DFT results

According to the Boltzmann equation for a metal (on r2SCAN's electron-phonon coupling, with PBEsol's spin-orbit correction), the Ta-Pd compound TaPd [P4/nmm] has a r2SCAN electron mean free path at room temperature, including any spin-orbit correction of 8.9 nm, a phonon-limited electrical resistivity at room temperature (r2SCAN, including any spin-orbit correction) of 14.82 μΩ-cm, a line resistivity at 8 nm linewidth and 300 K (square cross-section, r2SCAN with any spin-orbit coupling correction) of 24.2 μΩ-cm, a Drude momentum relaxation time of electrons at room temperature in r2SCAN, with any spin-orbit coupling correction included of 14.1 fs, a resistivity anisotropy ρ_max/ρ_min (r2SCAN, with any spin-orbit correction) of 2.25 and a phonon-limited resistivity at room temperature along the most conductive direction (r2SCAN, with any spin-orbit correction) of 12.08 μΩ-cm.